Tl2PuSbSe4 in P2/m by r²SCAN+rVV10 -> thallium 6s occupation number per atom 1.9, centroid of the occupied Tl 6s PDOS (E_VBM = 0) -4.84 eV, thallium 6p occupation number per atom 1.0, plutonium 6d occupation number per atom 2.0, plutonium 5f occupation number per atom 5.3, centroid of the occupied Pu 5f PDOS (E_VBM = 0) -0.57 eV
V₅Ru₆In in Immm, orthorhombic by DFT (r2SCAN) -> vanadium 3d occupation number per atom 3.7, occupied V 3d band centre relative to EF -2.71 eV, ruthenium 4d occupation number per atom 7.3, occupied Ru 4d band centre relative to EF -3.31 eV, indium 5s occupation number per atom 1.1, occupied In 5s band centre relative to EF -7.28 eV
Ta4ZnGa in P4/mcc by DFT (r2SCAN) -> gallium 4p occupation number per atom 2.6, occupied Ga 4p band centre relative to EF -3.44 eV
Mo₃PtN in Pm3̄m, cubic by DFT (r2SCAN) -> molybdenum 4d occupation number per atom 5.0, occupied Mo 4d band centre relative to EF -2.91 eV, platinum 5d occupation number per atom 8.8, occupied Pt 5d band centre relative to EF -3.85 eV, nitrogen 2p occupation number per atom 4.0, occupied N 2p band centre relative to EF -6.90 eV
C16H11NO2 in P-1 by r²SCAN+rVV10 -> carbon 2p occupation number per atom 2.7, centroid of the occupied C 2p PDOS (E_VBM = 0) -4.92 eV, hydrogen 1s occupation number per atom 0.7, centroid of the occupied H 1s PDOS (E_VBM = 0) -6.03 eV, oxygen 2p occupation number per atom 4.6, centroid of the occupied O 2p PDOS (E_VBM = 0) -3.83 eV
La₄Ag₂ZnAl in R3̄m, rhombohedral by DFT (r2SCAN) -> zinc 3d occupation number per atom 9.9, occupied Zn 3d band centre relative to EF -7.20 eV, aluminum 3p occupation number per atom 2.2, occupied Al 3p band centre relative to EF -1.27 eV
YCu₉Sn₂ in P4/mbm, tetragonal by DFT (r2SCAN) -> yttrium 4d occupation number per atom 2.3, occupied Y 4d band centre relative to EF -2.72 eV, copper 3d occupation number per atom 9.8, occupied Cu 3d band centre relative to EF -3.13 eV, tin 5s occupation number per atom 1.4, occupied Sn 5s band centre relative to EF -8.02 eV
KAg2SbS3 in P-1 by DFT (r2SCAN) -> antimony 5p occupation number per atom 2.6, sulfur 3p occupation number per atom 4.9, centroid of the occupied S 3p PDOS (E_VBM = 0) -2.65 eV
Y₃Mg₉Pd₂ in Immm, orthorhombic by DFT (r2SCAN) -> yttrium 4d occupation number per atom 2.5, occupied Y 4d band centre relative to EF -1.38 eV, palladium 4d occupation number per atom 9.5, occupied Pd 4d band centre relative to EF -3.21 eV
YPdPtAl in P3̄m1, trigonal by DFT (r2SCAN) -> aluminum 3p occupation number per atom 2.1, occupied Al 3p band centre relative to EF -3.28 eV
Cu₂Hg₂SF₆ in Fd3̄m, cubic by DFT (r2SCAN) -> fluorine 2p occupation number per atom 5.7, occupied F 2p band centre relative to EF -4.69 eV
Pb₉(ClO₄)₂F₁₆ in R3̄, rhombohedral by r²SCAN+rVV10 -> lead 6s occupation number per atom 1.9, centroid of the occupied Pb 6s PDOS (E_VBM = 0) -4.20 eV, lead 6p occupation number per atom 0.7, centroid of the occupied Pb 6p PDOS (E_VBM = 0) -3.17 eV, chlorine 3p occupation number per atom 1.4, centroid of the occupied Cl 3p PDOS (E_VBM = 0) -7.46 eV
Ca₃MnN₃ in Cmcm, orthorhombic by DFT (r2SCAN) -> manganese 3d occupation number per atom 5.4, centroid of the occupied Mn 3d PDOS (E_VBM = 0) -2.93 eV, nitrogen 2p occupation number per atom 4.6, centroid of the occupied N 2p PDOS (E_VBM = 0) -3.28 eV
Y₂Rh₃Si in R3̄m, rhombohedral by DFT (r2SCAN) -> yttrium 4d occupation number per atom 2.0, occupied Y 4d band centre relative to EF -2.72 eV, rhodium 4d occupation number per atom 8.4, occupied Rh 4d band centre relative to EF -2.70 eV, silicon 3p occupation number per atom 2.8, occupied Si 3p band centre relative to EF -3.84 eV
IrPtBi₄ in P2/m, monoclinic by r²SCAN+rVV10 -> iridium 5d occupation number per atom 8.2, occupied Ir 5d band centre relative to EF -2.48 eV, platinum 5d occupation number per atom 9.0, occupied Pt 5d band centre relative to EF -3.50 eV, bismuth 6s occupation number per atom 1.9, occupied Bi 6s band centre relative to EF -10.99 eV
BaPtSbO6 in P312 by DFT (r2SCAN) -> antimony 5p occupation number per atom 1.0, occupied Sb 5p band centre relative to EF -4.97 eV, oxygen 2p occupation number per atom 5.0, occupied O 2p band centre relative to EF -3.08 eV
Sr2PdPtIn4 in Amm2 by DFT (r2SCAN) -> indium 5p occupation number per atom 2.3, occupied In 5p band centre relative to EF -2.62 eV
La3YAu2 in Pmc21 by DFT (r2SCAN) -> lanthanum 5d occupation number per atom 2.4, occupied La 5d band centre relative to EF -1.59 eV, lanthanum 4f occupation number per atom 0.1, occupied La 4f band centre relative to EF -1.57 eV, yttrium 4d occupation number per atom 1.9, occupied Y 4d band centre relative to EF -1.42 eV
La₃Ru₂Zn₉ in Immm, orthorhombic by DFT (r2SCAN) -> lanthanum 5d occupation number per atom 2.9, occupied La 5d band centre relative to EF -2.32 eV, lanthanum 4f occupation number per atom 0.2, occupied La 4f band centre relative to EF -1.45 eV, ruthenium 4d occupation number per atom 7.8, occupied Ru 4d band centre relative to EF -1.95 eV
Sr₂Rh₅InB₂ in P4/mbm, tetragonal by DFT (r2SCAN) -> rhodium 4d occupation number per atom 8.4, occupied Rh 4d band centre relative to EF -2.42 eV, indium 5s occupation number per atom 1.1, occupied In 5s band centre relative to EF -6.06 eV, indium 5p occupation number per atom 2.3, occupied In 5p band centre relative to EF -2.69 eV
Sc₈AsP₃Se₄ in R3̄m, rhombohedral by DFT (r2SCAN) -> phosphorus 3p occupation number per atom 4.1, occupied P 3p band centre relative to EF -3.60 eV, selenium 4p occupation number per atom 4.8, occupied Se 4p band centre relative to EF -4.66 eV
C₁₄H₁₂CdN₈S₂ in C2/c, monoclinic by r²SCAN+rVV10 -> cadmium 4d occupation number per atom 10, centroid of the occupied Cd 4d PDOS (E_VBM = 0) -6.76 eV, carbon 2p occupation number per atom 2.6, centroid of the occupied C 2p PDOS (E_VBM = 0) -5.01 eV, nitrogen 2p occupation number per atom 3.5, centroid of the occupied N 2p PDOS (E_VBM = 0) -4.31 eV
Li₂YbNb₂O₇ in Imm2, orthorhombic by DFT (r2SCAN) -> ytterbium 5d occupation number per atom 0.8, occupied Yb 5d band centre relative to EF -5.74 eV, ytterbium 4f occupation number per atom 13.6, occupied Yb 4f band centre relative to EF -0.64 eV, niobium 4d occupation number per atom 2.6, occupied Nb 4d band centre relative to EF -6.71 eV
Sc₂Ir₃Ge in R3̄m, rhombohedral by DFT (r2SCAN) -> scandium 3d occupation number per atom 1.8, occupied Sc 3d band centre relative to EF -2.47 eV, iridium 5d occupation number per atom 8.1, occupied Ir 5d band centre relative to EF -3.08 eV, germanium 4s occupation number per atom 1.4, occupied Ge 4s band centre relative to EF -10.17 eV
La₂Ag₂Au in Amm2, orthorhombic by DFT (r2SCAN) -> gold 5d occupation number per atom 9.6, occupied Au 5d band centre relative to EF -5.02 eV
Mg₂IrGa₆ in P3̄m1, trigonal by DFT (r2SCAN) -> iridium 5d occupation number per atom 8.2, occupied Ir 5d band centre relative to EF -3.15 eV, gallium 4s occupation number per atom 1.1, occupied Ga 4s band centre relative to EF -6.82 eV, gallium 4p occupation number per atom 2.3, occupied Ga 4p band centre relative to EF -4.23 eV
Ba5Au2In in I4/mcm by DFT (r2SCAN) -> indium 5p occupation number per atom 3.4, occupied In 5p band centre relative to EF -0.82 eV
Ti₃Pt₂Ga in P4/mmm, tetragonal by DFT (r2SCAN) -> titanium 3d occupation number per atom 2.9, occupied Ti 3d band centre relative to EF -2.05 eV, platinum 5d occupation number per atom 8.9, occupied Pt 5d band centre relative to EF -4.20 eV, gallium 4s occupation number per atom 1.1, occupied Ga 4s band centre relative to EF -7.00 eV
ordered Cs₁.₅RbK₀.₅As in P3m1, trigonal by r²SCAN+rVV10 -> arsenic 4s occupation number per atom 1.8, centroid of the occupied As 4s PDOS (E_VBM = 0) -8.40 eV, arsenic 4p occupation number per atom 4.8, centroid of the occupied As 4p PDOS (E_VBM = 0) -0.42 eV
Pt2RhGa in P4/mmm by DFT (r2SCAN) -> platinum 5d occupation number per atom 8.9, occupied Pt 5d band centre relative to EF -3.58 eV, rhodium 4d occupation number per atom 8.3, occupied Rh 4d band centre relative to EF -2.46 eV, gallium 4s occupation number per atom 1.2, occupied Ga 4s band centre relative to EF -6.98 eV
Cs₃PdAu₂Br₉ in P3̄m1, trigonal by r²SCAN+rVV10 -> cesium 5p occupation number per atom 6.0, occupied Cs 5p band centre relative to EF -7.46 eV, palladium 4d occupation number per atom 8.8, occupied Pd 4d band centre relative to EF -2.53 eV, gold 5d occupation number per atom 9.5, occupied Au 5d band centre relative to EF -3.67 eV
SrZnSn(PO₄)₂ in P1̄, triclinic by DFT (r2SCAN) -> zinc 3d occupation number per atom 9.9, centroid of the occupied Zn 3d PDOS (E_VBM = 0) -5.10 eV, tin 5s occupation number per atom 1.6, centroid of the occupied Sn 5s PDOS (E_VBM = 0) -3.59 eV, tin 5p occupation number per atom 1.2, centroid of the occupied Sn 5p PDOS (E_VBM = 0) -3.31 eV